{"compound": "Cr3FeAs4", "space_group": "P2/m", "method": "PBEsol", "net magnetic moment [μB/formula unit]": 8.00}
{"compound": "TiW2C3", "space_group": "P63/mmc", "method": "r²SCAN", "net magnetic moment [μB/formula unit]": 0.00}
{"compound": "Li2Ca9Ni2Pd5N4", "space_group": "Pmm2", "method": "r²SCAN", "net magnetic moment [μB/formula unit]": 0.00}
{"compound": "Li2Ni4GeSi", "space_group": "P4/mmm", "method": "r²SCAN", "net magnetic moment [μB/formula unit]": 0.00}
{"compound": "SrPd3Zn2", "space_group": "P-3m1", "method": "r²SCAN", "net magnetic moment [μB/formula unit]": 0.00}
{"compound": "La2MoO6", "space_group": "P-3m1", "method": "r²SCAN", "net magnetic moment [μB/formula unit]": 0.00}
{"compound": "PdAsTe", "space_group": "P213", "method": "rev-vdW-DF2", "net magnetic moment [μB/formula unit]": 0.00}
{"compound": "Cr2Cu2C", "space_group": "P4/mmm", "method": "WC", "remark": "not the ground state; doubtful", "net magnetic moment [μB/formula unit]": 1.95}
{"compound": "GdSc4", "space_group": "I4/mmm", "method": "LDA (VWN)", "net magnetic moment [μB/formula unit]": 0.00}
{"compound": "Ga(IO3)3 (gallium iodate)", "space_group": "P63", "method": "r²SCAN", "net magnetic moment [μB/formula unit]": 0.00}
{"compound": "Y3FeIn5", "space_group": "P-62m", "method": "WC", "remark": "not the ground state", "net magnetic moment [μB/formula unit]": 1.49}
{"compound": "Ca2Mn2SnGe", "space_group": "P4mm", "method": "r2SCAN+rVV10", "net magnetic moment [μB/formula unit]": 0.00}
{"compound": "MnFe2MgN", "space_group": "P4/mmm", "method": "SOGGA", "remark": "another spin order may be lower", "net magnetic moment [μB/formula unit]": 4.04}
{"compound": "YScPt", "space_group": "Pnma", "method": "r²SCAN", "net magnetic moment [μB/formula unit]": 0.00}
{"compound": "NiSnF4", "space_group": "C2/c", "method": "HSE06", "net magnetic moment [μB/formula unit]": 0.00}
{"compound": "Pb2SnIF5", "space_group": "P4mm", "method": "optB86b-vdW", "net magnetic moment [μB/formula unit]": 0.00}
{"compound": "Hf3TiC4", "space_group": "Cmmm", "method": "r²SCAN", "net magnetic moment [μB/formula unit]": 0.00}
{"compound": "Mg2PtGa", "space_group": "P63/mmc", "method": "r2SCAN+rVV10", "net magnetic moment [μB/formula unit]": 0.00}
{"compound": "B2 CoFe", "method": "LDA", "net magnetic moment [μB/formula unit]": 4.26}
{"compound": "CsPbIO6", "space_group": "P312", "method": "r2SCAN+rVV10", "net magnetic moment [μB/formula unit]": 0.00}
{"compound": "Hg2OCl", "space_group": "P2/c", "method": "r2SCAN+rVV10", "net magnetic moment [μB/formula unit]": 0.00}
{"compound": "Y2ZnTe", "space_group": "Cmcm", "method": "r²SCAN", "remark": "the magnetic order is undecided", "net magnetic moment [μB/formula unit]": 0.43}
{"compound": "MnRu5Al4", "space_group": "P4/mmm", "method": "OFR2", "remark": "other calculations of this phase find no net moment", "net magnetic moment [μB/formula unit]": 2.17}
{"compound": "Zn3H4Te3", "space_group": "R-3c", "method": "r²SCAN", "net magnetic moment [μB/formula unit]": 0.00}